## NiZrTeO₆ (space group P-31c)
r2SCAN+U shifted to the HSE06 gap results
n_⊥c (λ = 589 nm): 2.10
RI at 589 nm (along c): 1.96